Cu2HoO4 (space group No. 15), double counting: following, kelvin: 600 | PBEsol+DMFT at 600 K, paramagnetic (remark: 4f levels left out; 4f moments left out) | PM-state E_gap (DMFT): 0.0 eV | largest long-time local moment (z component, paramagnetic DMFT): 0.70 μ_B | largest DMFT instantaneous on-site magnetic moment (z component): 0.91 μ_B
C4NbZr3 (space group No. 166) | r2SCAN+DMFT at 600 K with a fixed double counting, paramagnetic | PM-state E_gap (DMFT): 0.0 eV | m*/m_DFT from DMFT: 1.02 | largest DMFT instantaneous on-site magnetic moment (z component): 1.64 μ_B | largest long-time local moment (z component, paramagnetic DMFT): 0.08 μ_B
Fe5Ga (space group No. 65), double counting: fixed, kelvin: 600 | r2SCAN+DMFT at 600 K with a fixed double counting, paramagnetic | PM-state E_gap (DMFT): 0.0 eV | largest long-time local moment (z component, paramagnetic DMFT): 2.17 μ_B | largest DMFT instantaneous on-site magnetic moment (z component): 2.53 μ_B
nickeline (AsNi) (space group No. 194) | PBEsol+DMFT at 600 K with a fixed double counting, paramagnetic | PM-state E_gap (DMFT): 0.0 eV | m*/m_DFT from DMFT: 1.21 | Sommerfeld coefficient γ per formula unit from DMFT: 2.6 mJ/(mol K²) | largest DMFT instantaneous on-site magnetic moment (z component): 1.01 μ_B | largest long-time local moment (z component, paramagnetic DMFT): 0.05 μ_B; vs experiment: band gap = 0 eV (niccolite, metallic, no gap)